{"formula": "Mg3SbN", "sg": "Pm-3m", "xc": "r²SCAN", "conventional cell volume [Å³]": 82.00, "number of atoms in the cell": 5}
{"formula": "orthorhombic nickel monoboride", "sg": "Pnma, no. 62", "xc": "GGA-PBEsol", "conventional cell volume (Z = 4) [Å³]": 62.97, "volume per atom [Å³]": 7.871}